1. orthorhombic WTaCaC (space group Amm2): r²SCAN unit cell volume 1245 Å³, number of atoms in the cell 64
2. IrAlO4 (space group I41md): GGA-PBEsol unit cell volume (Z = 4) 233.3 Å³
3. orthorhombic ordered In₀.₅Ga₀.₅P (space group Amm2): PET-OMAD-S+D3(BJ) (machine-learned potential) unit cell volume 705.5 Å³, number of atoms in the cell 32
4. rhombohedral Fe₂Se₃ (space group R3̄): PET-OMat-S (machine-learned potential) unit cell volume (hexagonal axes, 30 atoms) 518.5 Å³
5. MnGa (space group Pmma): r²SCAN conventional cell volume 57.04 Å³, number of formula units Z 2
6. rhombohedral Se (space group R3̄m): r2SCAN+D3(BJ) unit cell volume (hexagonal axes, 6 atoms) 154.5 Å³
7. rhombohedral VMgO₂ (space group R3̄m): GGA-PBE unit cell volume (hexagonal axes, Z = 3) 115.2 Å³, volume per atom 9.600 Å³
8. monoclinic ScCuSrF₆ (space group C2/m): r²SCAN unit cell volume (Z = 4) 607.7 Å³
9. tetragonal GaSb (space group P4/nmm): LDA volume of the conventional unit cell 96.61 Å³, number of atoms in the cell 4, volume per atom 24.15 Å³
10. orthorhombic IrFe₂B (space group Cmcm): r²SCAN conventional cell volume (16 atoms) 172.0 Å³
11. tetragonal Al₂AsSb (space group P4̄m2): PBE+D3 unit cell volume 105.2 Å³, number of formula units Z 1
12. trigonal Al₁₀MoW (space group P312): SevenNet-l3i5 (machine-learned potential) volume of the conventional unit cell 185.7 Å³, number of formula units Z 1, volume per atom 15.47 Å³